Calculated properties

1. LiScI₄ (C2/m): DFT (LDA) unit cell volume (Z = 2) 374.2 Å³, volume per atom 31.18 Å³
2. Ni3Cu3Sn2 (Pm): PET-OMat-S (machine-learned potential) unit cell volume (8 atoms) 108.6 Å³